DFT results

Fe6PtPd [Fm-3m], +1% uniaxial strain along [001]; DFT (PBEsol) (remark: doubtful: the k-mesh, or the interpolation on it, may be too coarse); magnetocrystalline anisotropy energy (positive for an easy axis): -0.012 meV per atom; magnetocrystalline anisotropy energy density (positive for an easy axis): -0.157 MJ/m³
Co2PtNi intermetallic [Pmmm]; DFT (PBEsol) (remark: doubtful); magnetocrystalline anisotropy energy (positive for an easy axis): 0.504 meV per atom; magnetocrystalline anisotropy energy density (positive for an easy axis): 6.884 MJ/m³